DFT results

Calculations on orthorhombic Fe3RuZn12 (Amm2, #38) with r²SCAN (remark: not the ground state; doubtful) yield a volume of the conventional unit cell (32 atoms) of 421.6 Å³.

Calculations on monoclinic ZnBe2Se3 (Cc, #9) with r²SCAN+rVV10 yield a cell volume of 897.1 Å³, a number of formula units Z of 8 and a volume per atom of 18.69 Å³.